Simulation summary

hybrid DFT (HSE06) gives Al3Cu (P2/c) (remark: doubtful: it includes the strain energy of another functional's geometry) a heat of formation of -0.03 eV per atom.
DFT (r2SCAN) predicts that PtLaSr2O6 (P21/c) has a heat of formation of -2.39 eV per atom.
DFT (r2SCAN) predicts that AuPt5Ca6 (Immm) has a heat of formation of -0.93 eV per atom.
DFT (r2SCAN) gives Cu2SrSb2 (I4/mmm) a heat of formation of -0.45 eV per atom.
DFT (r2SCAN) predicts that Co2CrNb (Fm-3m) has a heat of formation of -0.04 eV per atom.
DFT (r2SCAN) gives In4AsS3 (I4/mmm) a heat of formation of -0.51 eV per atom.
r2SCAN+rVV10 predicts that Cs3LuAs2S8 (P-1) has a heat of formation of -1.08 eV per atom.
DFT (r2SCAN) predicts that SnPd2La2 (P4/mbm) has a heat of formation of -0.95 eV per atom.
DFT (PBEsol) predicts that Zn2Sc3Ge (P-3m1) has a heat of formation of -0.55 eV per atom.
r2SCAN+rVV10 predicts that 1T-SiTe2 (P-3m1) has a heat of formation of 0.04 eV per atom.
DFT (r2SCAN) predicts that YSc6S8 (Fm-3m) has a heat of formation of -2.18 eV per atom.
SevenNet-0 (machine-learned potential) gives Pb2CGe (Fmm2) a heat of formation of 0.66 eV per atom.
DFT (r2SCAN) gives Zn3Hf2Sc3 (Immm) a heat of formation of -0.27 eV per atom.
DFT (r2SCAN) gives Ca5Pd2Au (I4/mcm) a heat of formation of -0.64 eV per atom.
DFT (PBEsol) gives NbSi5C4Ge2 (P3m1) a heat of formation of 0.18 eV per atom.
DFT (r2SCAN) predicts that Sn4Ga2In (Cmmm) has a heat of formation of 0.17 eV per atom.